DFT results

DFT-r2SCAN gives Sn3As2P (I4/mmm) a nearest neighbours (Sn–P) of 2.77 Å and a nearest neighbours (Sn–As) of 2.84 Å. r²SCAN+U gives K2Ni3F8 (C2/m) (at 300 K) a cubic forces at classical thermal displacements percent of harmonic of 24, a four phonon percent of heat carrying phonons scattering of 9 and a tunnelling percent of conductivity of 9. DFT-PBEsol predicts that GaAlAs2Sb4 (Cm) has a lowest optical phonon at the zone centre (negative if imaginary) of 37.70 cm⁻¹. DFT-r2SCAN gives Ag2PdAlF6 (P-1) a Curie Weiss temperature of 0.82 K. r²SCAN with HSE06 band edges gives the V_O defect in Ba2SrO3 (Immm) (4j position, fractional coordinates 0.5, 0, 0.15, at the defect's most favourable allowed chemical potentials) (remark: further charges may be stable) a formation energy with Fermi level in mid gap of -1.14 eV. DFT-r2SCAN gives indium orthovanadate (C2/m) a mean Bader charge (In) of 2.03 e, a mean Bader charge (V) of 2.35 e and a mean Bader charge (O) of -1.09 e. HSE06+D3(BJ) predicts that Sc2CH2 (P-3m1) (same cell size and shape as Sc2CF2) has a lowest optical phonon at the zone centre (negative if imaginary) of 204.5 cm⁻¹. r²SCANh, of the electrons alone, at long wavelengths predicts that LiBi3O6 (R3) has a birefringence of 0.071 and a refractive index of 2.247. DFT-r2SCAN gives LaCu3Zn (I4mm) a states at the Fermi level per eV per atom of its element (La 5d) of 1.08, a states at the Fermi level per eV per atom of its element (La 4f) of 0.094, a states at the Fermi level per eV per atom of its element (Cu 3d) of 0.075 and a states at the Fermi level per eV per atom of its element (Zn 3d) of 0.007. r²SCAN + spin-orbit coupling gives p-type carriers in CsYbBr3 (Pm-3m) (remark: The undoped crystal's own electrons and holes change the coefficient by 10 μV/K or more up to 10¹⁸ per cm³ at 300 K, up to 10²⁰ at 600 K and up to 10²¹ at 900 K, and the second set's often at heavier doping and lower temperature too. Those values, of which some even have their sign reversed, hang on the gap, and on giving electrons and holes the same relaxation time. r2SCAN usually makes a gap too narrow. HSE06 gives these bands a gap of 2.36 eV; The holes are so heavy that they may hop rather than move in bands, which the calculation assumes) a highest power factor over relaxation time (300 K) of 4.9 ×10¹⁰ W/(m K² s) and a highest power factor over relaxation time (600 K) of 2.7 ×10¹⁰ W/(m K² s). DFT-r2SCAN predicts that Rh4AgZnGa2 (P4/mmm) has a unscreened plasma energy of free electrons of 5.69 eV, a lowest plasmon of 18.46 eV, a plasmonic quality −ε1/ε2 at 633 nm of 0.04, a sunlight absorbed by an opaque piece of 40 %, a daylight through a 10 nm film of 25 % and a width of hyperbolic range of 0.00 eV. DFT-r2SCAN predicts that MnNi2Ge3 (Cmmm) has a mean field temperature of 1050 K, a Curie Weiss temperature of -240 K and a magnon bandwidth of 293 meV. DFT-r2SCAN predicts that Sc3Zn2In3 (P-62m) has a unscreened plasma energy of free electrons of 3.60 eV, a least unscreened plasma energy over polarisations of 3.27 eV, a lowest plasmon of 13.08 eV, a plasmonic quality −ε1/ε2 at 633 nm of 0.07, a sunlight absorbed by an opaque piece of 43 % and a daylight through a 10 nm film of 26 %. DFT-r2SCAN gives CaRh2B2 (I4/mmm) a resistivity times mean free path along worst axis of 91.7 ×10⁻¹⁶ Ω m². r²SCAN+rVV10 gives C17H16O4S2 (C2/c) a volume of 9.7 Å³/atom. DFT-r2SCAN gives Hf2Ni2Ir2ZnAl (P-4m2) a mean Bader basin volume (Hf) of 12.1 Å³, a mean Bader basin volume (Ni) of 14.0 Å³, a mean Bader basin volume (Ir) of 23.8 Å³, a mean Bader basin volume (Zn) of 11.9 Å³ and a mean Bader basin volume (Al) of 6.5 Å³. DFT-r2SCAN gives CuCoGeS4 (Imma) a static permittivity of 16.1. DFT-r2SCAN gives AgCuIn2Te4 (I-4) (external pressure of 1 GPa) (remark: without LO-TO splitting) a top optical phonon of 176 cm-1. DFT-HSE06 predicts that NaSrI3 (P-6) has a calculated band gap of 4.51 eV. DFT (LDA) predicts that MnFe2PtNi4 (P4/mmm) has an elastic constant C13 of 164.8 GPa, an elastic constant C33 of 335.3 GPa, an elastic constant C44 of 146.9 GPa, a largest spin moment on one atom of 2.757 μB, a magnetocrystalline anisotropy (positive for an easy axis) of -0.376 meV/atom and a magnetocrystalline anisotropy per volume (positive for an easy axis) of -5.493 MJ/m³. OFR2 predicts that beta-ZrSi (Cmcm) has a density of states within about 0.2 eV of the Fermi level of 0.282 states/eV per atom. DFT-HSE06 predicts that HgZnSe2 (P-4m2) has a calculated band gap of 0.91 eV. DFT-r2SCAN gives a substitutionally disordered alloy of Ti3Al0.75Ga0.25 (P6_3/mmc) an energy of formation of -0.31 eV/atom. DFT-r2SCAN predicts that zircon-type scandium orthoarsenate has a highest polar longitudinal frequency of 951 cm-1. DFT-r2SCAN gives Co7Ir (Fm-3m) a unscreened plasma energy of free electrons of 6.22 eV, a sunlight absorbed by an opaque piece of 31 %, a daylight through a 10 nm film of 17 % and a mean interband ε2 from 800 to 2500 nm of 43. strained cells' levels (r²SCAN, without spin-orbit coupling) predicts that Cu3Hg2Ga3Ge4Te16 (P-4) has an electrons' deformation potential of 0.8 eV. DFT-r2SCAN gives LaMnGe3 (I4mm) a mean Bader charge (La) of 1.53 e, a mean Bader charge (Mn) of 0.26 e and a mean Bader charge (Ge) of -0.60 e. DFT-r2SCAN predicts that the Be-for-Al or Be-for-Ga substitution at the heterointerface of Al0.25Ga0.75As on (001)-oriented GaAs (0.78 x 10^14 cm^-2) has a segregation energy (from the interior of GaAs) of 0.03 eV and a segregation energy (from the interior of Al0.25Ga0.75As) of -0.05 eV. PBEsol+DMFT gives the (100) face of SrMn2C2 (I4/mmm) (t_film = 5.3 Å) a largest lasting moment of a d shell in the paramagnet of 2.220 μB and a largest instantaneous moment of a d shell of 2.757 μB. r²SCAN+rVV10 predicts that P63mc MoN(10-10) on P42/nmc HfO2(001) has a shortest distance across of 1.99 Å. DFT-r2SCAN predicts that La3Mg3Ir2Pd (P-62m) has an absorption of a small sphere in water (400 to 700 nm) of 17 μm²/μm³ and an absorption of a small sphere in water (700 to 1350 nm) of 5.3 μm²/μm³. r²SCAN with HSE06 band edges gives the Mg_W defect in wolframite-type magnesium wolframate (P2/c) a transition level above valence band (-3/-4) of 3.68 eV and a transition level below conduction band (-3/-4) of 1.17 eV.